DFT results

## Ta2VCo9 (space group P4/mmm)
r2SCAN with spin–orbit coupling results
net spin magnetization: 0.47 T

## V2Ni9As (space group P4/mmm)
r2SCAN with spin–orbit coupling results
net spin magnetization: 0.16 T

## Fe6Rh5Pt (space group P2/m)
r2SCAN with spin–orbit coupling results
net spin magnetization: 1.83 T

## Hf2Ni3Rh3 (space group Pmmm)
r2SCAN with spin–orbit coupling results
net spin magnetization: 0.19 T